Calculated properties

We ran AM05 on KRbMg2Bi2 in #99 and found that its cell volume (6 atoms) is 207.7 Å³.
When Mg2Al2Te2S3 in P-3m1 is calculated with DFT-r2SCAN, the cell volume is 221.9 Å³ and the number of formula units Z is 1.
We ran DFT-r2SCAN on Ta3W3N4 in #99 and found that its cell volume is 116.3 Å³ and its number of atoms in the cell is 10.
When PdPtGaAl in P4mm is calculated with SevenNet-l3i5 (machine-learned potential) (remark: doubtful: it relaxed to a cell whose proportions differ from the given one's by over 8%), the cell volume (Z = 1) is 59.72 Å³.
We ran rigid-ion Morse (force field) on Li2CoTiO4 in C2/m and found that its cell volume is 149.0 Å³ and its number of formula units Z is 2.
We ran DFT-HSE06 on YTiN in P4/nmm and found that its cell volume is 95.57 Å³ and its number of atoms in the cell is 6.
We ran r2SCAN+rVV10 on BiZn2VO6 in P-1 and found that its cell volume is 255.8 Å³ and its number of formula units Z is 2.
When MoSi2-type OsAl2 is calculated with PET-OMAD-S (machine-learned potential), the cell volume is 82.70 Å³, the number of formula units Z is 2 and the volume per atom is 13.78 Å³.
We ran r2SCAN+rVV10 on NbSe2Cl2 in #2 and found that its cell volume is 471.6 Å³ and its number of atoms in the cell is 20.
When HgZn5O6 in #156 is calculated with SevenNet-0 (machine-learned potential), the cell volume (Z = 1) is 159.0 Å³.
When CaCu(CO3)2 in P-1 is calculated with DFT-r2SCAN, the cell volume is 108.2 Å³ and the number of atoms in the cell is 10.
When CdSnBr6 in #148 is calculated with DFT-HSE06, the cell volume (hexagonal axes, 24 atoms) is 734.1 Å³.